Computed values

When SrPa2N4 (space group Cmcm) is calculated with r²SCAN, the formation energy is -1.70 eV/atom.

When ZnBe$_2$S$_3$ (space group Fdd2) is calculated with r2SCAN+rVV10, the formation energy is -1.14 eV/atom.

We ran r²SCAN on Li$_2$FeBr$_5$ (space group Cm) (remark: doubtful: it includes the strain energy of another functional's geometry) and found that its formation energy is -1.29 eV/atom.

When BaAu$_2$ (space group P6/mmm) is calculated with mBEEF, the formation energy is -0.89 eV/atom.